Computed values

RbUO₃ [Pm3̄m] | Boltzmann equation in r2SCAN+U (remark: without scattering by spins) | κ_lat anisotropy ratio (max/min) at 300 K from BTE calculations using r2SCAN with a Hubbard U correction 1.00 | κ_lat along the lowest-conductivity axis (T = 300 K, BTE, r²SCAN+U) 8.59 W/mK | κ_l,avg at T = 300 K from r²SCAN+U 8.59 W/mK